Computed values

MgZrMn2Ge2 (P4mm) / r²SCAN / resistivity × MFP, worst axis: 98.6 ×10⁻¹⁶ Ω m²
Y4Ni4In (C2/m) / r²SCAN / resistivity × MFP, worst axis: 29.5 ×10⁻¹⁶ Ω m²
La3Ni8In (R3m, No. 160) / r²SCAN / resistivity × MFP, worst axis: 40.3 ×10⁻¹⁶ Ω m²
Ti2IrSe6 (C2/m, No. 12) / r2SCAN+rVV10 / resistivity × MFP, worst axis: 419 ×10⁻¹⁶ Ω m²
Nb4SiC2As (P-6m2, No. 187) / r²SCAN / resistivity × MFP, worst axis: 19.5 ×10⁻¹⁶ Ω m²
ScNi2Cu (P4/mmm) / r²SCAN / resistivity × MFP, worst axis: 35.4 ×10⁻¹⁶ Ω m²
Hf4CuN2 (Cmcm, No. 63) / r²SCAN / resistivity × MFP, worst axis: 30.3 ×10⁻¹⁶ Ω m²
CaY2Ag6 (P6/mmm, No. 191) / r²SCAN / resistivity × MFP, worst axis: 21.1 ×10⁻¹⁶ Ω m²
Na3AgGe (Cmcm) / r²SCAN / resistivity × MFP, worst axis: 390 ×10⁻¹⁶ Ω m²
YPt3Al9 (R32, No. 155) / r²SCAN / resistivity × MFP, worst axis: 47.7 ×10⁻¹⁶ Ω m²
Y4SbAs2P (P2/m) / r2SCAN+rVV10 / resistivity × MFP, worst axis: 136 ×10⁻¹⁶ Ω m²
Y4NiTeSe2 (P2/m, No. 10) / r2SCAN+rVV10 / resistivity × MFP, worst axis: 33.6 ×10⁻¹⁶ Ω m²